First-principles data

ScPd (space group #221) by r2SCAN meta-GGA -> electron-phonon interaction constant λel-ph 0.35, proportion of the total e-ph coupling strength λ carried by the three lowest-lying branches 69 %, SC transition temperature (Tc) 0.00 K, Tc (anisotropic) 0.00 K, renormalized Sommerfeld coefficient γ0(1 + λep) 3.8 mJ/(K² mol of formula units), spin-summed density of states at the Fermi energy 0.60 per eV per atom; vs experimental value: Sommerfeld coefficient 3.68 mJ/(mol K²) (CsCl type)
Mo2CrTaN4 (space group #164), on the lattice of Mo2CrRuN4 by PBEsol+DMFT -> Sommerfeld coefficient γ 16.472 mJ/(mol K²)
TiAgAu (space group I4mm) by PBEsol+DMFT -> Sommerfeld coefficient γ 7.314 mJ/(mol K²)
MnInTiS3 (space group Cmcm) by r2SCAN meta-GGA -> ΔE_hull 97 meV/atom, cohesive energy per atom 4.28 eV per atom, DOS at EF 0.34 per eV per atom, bare linear specific-heat coefficient γb 4.86 mJ/(mol K²), theoretical density 4.46 g/cc
Zr6CoRh (space group I4/mmm) by r2SCAN meta-GGA -> ΔE_hull 29 meV/atom, cohesive energy per atom 5.81 eV per atom, DOS at EF 0.68 per eV per atom, bare linear specific-heat coefficient γb 12.88 mJ/(mol K²), theoretical density 7.34 g/cc
Hf3Pd2Zn4 (space group #12) by r2SCAN meta-GGA -> ΔE_hull 44 meV/atom, cohesive energy per atom 4.13 eV per atom, DOS at EF 0.50 per eV per atom, bare linear specific-heat coefficient γb 10.62 mJ/(mol K²), theoretical density 11.38 g/cc, ΔEf with SOC -0.438 eV per atom
Ba2ZnSi (space group #38) by r2SCAN meta-GGA -> ΔE_hull 59 meV/atom, cohesive energy per atom 2.90 eV per atom, DOS at EF 0.30 per eV per atom, bare linear specific-heat coefficient γb 2.80 mJ/(mol K²), theoretical density 4.51 g/cc
Zr4CoPt (space group #97) by r2SCAN meta-GGA -> ΔE_hull 42 meV/atom, cohesive energy per atom 6.01 eV per atom, DOS at EF 1.10 per eV per atom, bare linear specific-heat coefficient γb 15.60 mJ/(mol K²), theoretical density 8.81 g/cc, ΔEf with SOC -0.488 eV per atom
CaNiCuGe2 (space group #119) by r2SCAN meta-GGA -> ΔE_hull 17 meV/atom, cohesive energy per atom 4.15 eV per atom, DOS at EF 0.49 per eV per atom, bare linear specific-heat coefficient γb 5.85 mJ/(mol K²), theoretical density 6.09 g/cc
Cs2TcP2 (space group #72) by r²SCAN+rVV10 -> ΔE_hull 0.0 meV/atom, cohesive energy per atom 3.63 eV per atom, DOS at EF 0.59 per eV per atom, bare linear specific-heat coefficient γb 6.95 mJ/(mol K²), theoretical density 4.37 g/cc
amorphous Ba34Ti7Te59 oxide by r²SCAN+rVV10 (remark: a learned potential made the glass) -> lattice vibrational entropy at 300 K 3.27 k_B per atom, energy of zero-point motion 56.7 meV/atom
MnSnGeO6 (space group P42nm) by r²SCAN+U -> S_vib at 50 K 3.6 J/(mol K), S_vib at 100 K 23.4 J/(mol K), S_vib at 200 K 79.2 J/(mol K), S_vib at 298 K 135.0 J/(mol K), S_vib at 600 K 263.7 J/(mol K), S_vib at 1000 K 371.7 J/(mol K)
YMgPdZn (space group #216) by r2SCAN meta-GGA -> ΔE_hull 64 meV/atom, cohesive energy per atom 3.40 eV per atom, DOS at EF 0.56 per eV per atom, bare linear specific-heat coefficient γb 5.24 mJ/(mol K²), theoretical density 6.12 g/cc
Co2AgCuAl6 (space group #156), at 12 GPa by PBEsol+DMFT -> Sommerfeld coefficient γ 9.28 mJ/(mol K²)
YPd4Si (space group Cmmm) by r2SCAN meta-GGA -> ΔE_hull 91 meV/atom, cohesive energy per atom 5.00 eV per atom, DOS at EF 0.44 per eV per atom, bare linear specific-heat coefficient γb 6.18 mJ/(mol K²), theoretical density 8.88 g/cc
Gd5Fe2B6 (space group #166) by r2SCAN meta-GGA -> ΔE_hull 0.0 meV/atom, cohesive energy per atom 5.53 eV per atom, DOS at EF 0.51 per eV per atom, bare linear specific-heat coefficient γb 15.5 mJ/(mol K²), theoretical density 7.86 g/cc